First-principles data

formula  space group  functional  result
CsRbBr2  P-6m2  vdW-DF-cx  unit cell volume 172.6 Å³; number of formula units Z 1
ZrBi  Cmcm  r²SCAN  unit cell volume (Z = 12) 609.4 Å³; volume per atom 25.39 Å³
K2TlRh3F12  R-3m  r²SCAN  unit cell volume (hexagonal axes, 54 atoms) 860.2 Å³
Co2Al3  P-3m1  AM05  unit cell volume 66.49 Å³; number of atoms in the cell 5